compound	symmetry	method	remark	direct-transition absorption onset at α = 1 × 10⁴ cm⁻¹ [eV]	calculated optical absorption onset relative to E_g [eV]	direct-transition absorption onset at α = 10 × 10⁴ cm⁻¹ [eV]	absorption coefficient at 589 nm from direct transitions [per μm]	maximum theoretical PV efficiency for a 0.5-micrometer-thick absorber (direct absorption only) [%]
ZnNa₂SiO₄	Pc	r2SCAN shifted to the HSE06 gap	-	5.64	0.53	6.25	0.00	0.0
Pr2H2I3Br	P3m1	r2SCAN+rVV10 shifted to the HSE06 gap	4f levels left out	4.03	0.19	4.11	0.00	0.0